Calculated properties

tetragonal AgGaCl₄ (silver tetrachlorogallate) (I-4, tetragonal) was studied in r²SCAN+rVV10, where its valence-band separation Ev1 − Ev2 equals 0.00 eV.

monoclinic Cu₂BS₃ (Cc, monoclinic) was studied in r2SCAN, where its Vzz at the B nucleus equals 0.46 ×10²¹ V/m², its EFG asymmetry (B) equals 0.99, its absolute value of the nuclear quadrupole coupling constant of boron equals 0.448 MHz and its highest pure quadrupole resonance frequency of boron equals 0.258 MHz.

monoclinic PbTe (lead telluride) (Cm, monoclinic) was studied in r²SCAN+rVV10, where its mean atoms-in-molecules (AIM) charge on Pb equals 0.69 e and its mean atoms-in-molecules (AIM) charge on Te equals -0.69 e.

Ca5Zr3F22 (P21212) was studied in r2SCAN (remark: signs depend on the cell's orientation), where its ionic part of the EO coefficient r52 equals 0.23 pm/V, its ionic part of the EO coefficient r63 equals -0.18 pm/V and its ionic part of the EO coefficient r41 equals 0.00 pm/V.

Within HSE06, trigonal K₂Pt(OH)₆ (P-3, trigonal) is found to have a calculated direct band gap of 4.55 eV, a bandgap calculated with spin–orbit coupling (SOC) of 4.53 eV and a calculated minimum direct band gap with spin-orbit coupling of 4.53 eV.

MgSc2Rh (P4mm) (at 6 GPa) was studied in PBEsol+DMFT, where its highest long-lived on-site d-electron moment in the paramagnetic (PM) phase equals 0.045 μB, its max. d-shell μ_inst equals 1.071 μB and its quasi-particle mass in units of the bare band mass equals 1.013.

A germanium atom occupying a tantalum lattice site (Ge_{Ta}) in orthorhombic ZrTaN₃ (Pnma, orthorhombic) (1 in 8) was studied in GW (G0W0@r²SCAN), where its calculated largest eigenvalue gap in the neighborhood of the Fermi level equals 0.234 eV and its calculated energy gap between occupied and unoccupied states equals 0.234 eV.

monoclinic RbTi₂Cl₆ (C2/m, monoclinic) was studied in r²SCAN+U+rVV10, where its electron effective mass equals 5.30 m_e.